DFT results

LaNi4Au8 (I4/mmm)
functional: r2SCAN meta-GGA
remark: the magnetic order is undecided
net magnetic moment: 0.00 μB per atom

BaSrPdSi3 (Fmmm)
functional: r2SCAN meta-GGA
volume: 24.6 Å³ per atom

BaGa4O7 (P63/m)
functional: r2SCAN meta-GGA
specific heat at 300 K: 0.438 J/(g K)

MoCrB4 (R-3m), j: 0.6, double counting: fixed, bands: r2scan, kelvin: 600
functional: r2SCAN+DMFT at 600 K with J = 0.6 eV and a fixed double counting
magnetic ions' share of the states at the poorer edge of the gap by DMFT, taken as 0 if there is no gap or a wide band sets it: 0.00 %

TiRuRhSn (F-43m)
functional: PET-MAD-S 1.6 (machine-learned potential)
lowest optical phonon at the zone centre (negative if imaginary): 161.6 cm⁻¹

cubic Y2O3, W replacing Y (site 2 of 2), 1 in 16
functional: vdW-DF-cx
net spin moment of the cell: 3 μB

amorphous Fe39Co31B20Ta10
functional: r2SCAN meta-GGA
remark: a learned potential made the glass
harmonic heat capacity (500 K): 0.390 J/(g K)
harmonic heat capacity (600 K): 0.396 J/(g K)

LaAg4Ga2 (Cmmm)
functional: r2SCAN meta-GGA
states at the Fermi level per eV per atom of its element (La 5d): 1.08
states at the Fermi level per eV per atom of its element (La 4f): 0.087
states at the Fermi level per eV per atom of its element (Ag 4d): 0.061
states at the Fermi level per eV per atom of its element (Ga 4s): 0.061
states at the Fermi level per eV per atom of its element (Ga 4p): 0.47

SnAs2S6 (R3)
functional: r2SCAN+rVV10
computed band gap: 1.24 eV

ordered Mg0.5Cd0.25Zn0.25O (Cm), +1% biaxial strain in the (001) plane, other dimensions held
functional: HSE06 hybrid DFT
computed band gap: 2.92 eV

Sr2Mg3In2 (C2/m)
functional: r2SCAN meta-GGA
elastic constant (C44): 23.6 GPa
elastic constant (C55): 12.2 GPa
elastic constant (C66): 24.1 GPa
elastic constant (C15): 1.6 GPa
elastic constant (C25): -6.2 GPa
elastic constant (C35): 5.9 GPa

LaAuCd (P-62m)
functional: r2SCAN meta-GGA
shear modulus: 24 GPa
Young's modulus: 64 GPa

Ag2SiS3 (Imm2)
functional: HSE06 hybrid DFT
computed band gap: 1.62 eV

LuCuB5O10 (Ibam)
functional: r2SCAN+U
field gradient Vzz (Lu): -23.2 ×10²¹ V/m²
field gradient's asymmetry (Lu): 0.50
quadrupole coupling size (Lu): 1956 MHz
highest NQR line (Lu): 408 MHz
field gradient Vzz (Cu): -18.2 ×10²¹ V/m²
field gradient's asymmetry (Cu): 0.13

CClN (I4mm), at 4 GPa
functional: rVV10
computed smallest direct gap: 4.115 eV

film of AgAlTe2 (101) on hexagonal MoTe2 (0001)
functional: r2SCAN+rVV10 with HSE06 band edges
valence offset (film less substrate): -0.111 eV
conduction offset (film less substrate): 0.642 eV

Tm3GaN (Pm-3m), (100) surface
functional: r2SCAN meta-GGA
surface energy: 1.22 J/m²

LaSn2Sb (P4/mmm)
functional: r2SCAN+rVV10
width of hyperbolic range: 0.00 eV
mean interband ε2 from 800 to 2500 nm: 36

Ba2HfAs3 (Cmcm)
functional: r2SCAN+rVV10
absorption of a small sphere in water (400 to 700 nm): 11 μm²/μm³
absorption of a small sphere in water (700 to 1350 nm): 6.8 μm²/μm³

In3GaP3Bi (Pmm2)
functional: r2SCAN meta-GGA
remark: metallic, and in good metals electrons carry most of the heat; the lattice part leaves out scattering by electrons, so may be too high
lowest optical phonon at the zone centre (negative if imaginary): 29.62 cm⁻¹
mean lattice thermal conductivity at 300 K: 7.012 W/(m K)
mean lattice thermal conductivity at 300 K with a single isotope of each element: 7.044 W/(m K)

Sr2CdO3 (Immm)
functional: HSE06 hybrid DFT
computed band gap: 3.23 eV

CaAuCuGe2 (I-4m2), (100) surface, 6.3 Å film
functional: HSE06 hybrid DFT
density of states within about 0.2 eV of the Fermi level: 0.258 states/eV per atom

CaNi5Zn7 (Imm2)
functional: r2SCAN meta-GGA
field gradient Vzz (Ca): 1.28 ×10²¹ V/m²
field gradient's asymmetry (Ca): 0.06
quadrupole coupling size (Ca): 1.27 MHz
highest NQR line (Ca): 0.271 MHz

Ta2Ir2Au (P4/mbm)
functional: r2SCAN meta-GGA
plasma frequency: 4.35 eV
rms Fermi velocity: 4.72 ×10⁵ m/s
resistivity times mean free path: 13.5 ×10⁻¹⁶ Ω m²
lowest plasma frequency: 4.10 eV
highest plasma frequency: 4.80 eV
resistivity times mean free path along best axis: 9.77 ×10⁻¹⁶ Ω m²